1. ZrInS2 (R3m): r2SCAN meta-GGA volume of the unit cell (hexagonal axes, Z = 3) 281.9 Å³
2. PtCuSrGe2 (I-4m2): r2SCAN meta-GGA volume of the unit cell (10 atoms) 192.9 Å³